Simulation summary

r2SCAN predicts that RuCu$_3$Si$_3$ (space group P1) has a cell volume (Z = 11) of 987.9 Å³. SevenNet-l3i5 (machine-learned potential) predicts that Ti$_3$Sn (space group Pm$\bar{3}$m) has a cell volume (4 atoms) of 72.35 Å³. PET-OMat-S (machine-learned potential) predicts that MoRh$_3$Pt$_4$ (space group I4/mmm) has a cell volume of 239.4 Å³ and a number of atoms in the cell of 16. r2SCAN predicts that Mn$_4$Hg$_2$SeTe$_5$ (space group Cm) has a cell volume of 771.4 Å³ and a number of atoms in the cell of 24. r2SCAN gives Ta3Co2Ga2 (space group I4/mmm) a cell volume of 211.8 Å³ and a number of atoms in the cell of 14. CHGNet 0.3.0 (machine-learned potential) gives BaCd (space group Pm-3m) a cell volume (2 atoms) of 79.33 Å³ and a volume per atom of 39.66 Å³. r2SCAN predicts that Ra$_5$SbSe$_4$ (space group C2/m) has a cell volume (Z = 4) of 1671 Å³. r2SCAN gives BaSrY$_4$O$_8$ (space group Pmc2$_1$) a cell volume of 423.4 Å³, a number of atoms in the cell of 28 and a volume per atom of 15.12 Å³. r2SCAN gives Mg$_4$AuSn (space group Pnma) a cell volume of 508.8 Å³, a number of formula units Z of 4 and a volume per atom of 21.20 Å³. MS2 gives ordered AlP$_{0.75}$As$_{0.25}$ (space group Amm2) a cell volume (16 atoms) of 336.2 Å³. MACE-MPA-0 (machine-learned potential) predicts that MoRu$_3$ (space group P6$_3$/mmc) has a cell volume of 115.7 Å³ and a number of atoms in the cell of 8. PET-OMAD-S (machine-learned potential) gives PbHfO$_3$ (space group I4/mcm) a cell volume (20 atoms) of 273.6 Å³. optB88-vdW predicts that wolframite InTaO$_4$ (space group P2/c) has a cell volume of 148.2 Å³ and a number of atoms in the cell of 12. LDA predicts that LaCo2Ge2 (space group I4/mmm) has a cell volume of 162.5 Å³, a number of formula units Z of 2 and a volume per atom of 16.25 Å³. vdW-DF-cx gives CaZn$_2$P$_2$ (space group P$\bar{3}$m1) a cell volume of 93.15 Å³, a number of atoms in the cell of 5 and a volume per atom of 18.63 Å³. r2SCAN gives LiBe$_2$GaS$_4$ (space group I$\bar{4}$) a cell volume of 267.4 Å³ and a number of formula units Z of 2.